Simulation summary

With DFT-LDA, we obtain for NiCuZnAl in P4mm an average DOS within approximately ±0.4 eV of the Fermi level of 0.343 states/eV per atom.